DFT results

We ran DFT-PBEsol on AgAu5Zn4 in C2/m and found that its avg. distance from Au to its 12 NNs is 2.843 Å and its avg. distance from Ag to its 12 NNs is 2.808 Å.